Crystal, Space group, Functional, Result, observed
LiW2BO8, "P2, no. 3", r2SCAN, theoretical density 5.96 g cm⁻³; formation energy ΔE_cp relative to the most competing phases 50 meV per atom; E_coh per atom 6.22 eV/atom, -
RbAg2BS3, "Pmmn, no. 59", r2SCAN, theoretical density 4.19 g cm⁻³; formation energy ΔE_cp relative to the most competing phases 29 meV per atom; E_coh per atom 3.69 eV/atom, -
LiB3O5, P21, r2SCAN, theoretical density 3.04 g cm⁻³; E_coh per atom 6.33 eV/atom, LiB3O5 (Pna21): density 2.474 g/cm³ (single crystal)
TaSCl, "R3m, no. 160", r2SCAN, theoretical density 6.59 g cm⁻³; formation energy ΔE_cp relative to the most competing phases 46 meV per atom; E_coh per atom 5.36 eV/atom, -
CsFeTiO4, "I-4, no. 82", r2SCAN+U, theoretical density 3.42 g cm⁻³; formation energy ΔE_cp relative to the most competing phases 24 meV per atom, -
Na2AcCmTe4, "I-4m2, no. 119", r2SCAN, theoretical density 6.10 g cm⁻³; formation energy ΔE_cp relative to the most competing phases 31 meV per atom; E_coh per atom 3.88 eV/atom, -
Zn(NH3)CN2, "P2_12_12_1, no. 19", r2SCAN+rVV10, theoretical density 2.45 g cm⁻³; E_coh per atom 4.12 eV/atom, -
MnCuP, "P4/nmm, no. 129", r2SCAN+rVV10, theoretical density 5.75 g cm⁻³; formation energy ΔE_cp relative to the most competing phases 41 meV per atom; E_coh per atom 4.06 eV/atom, -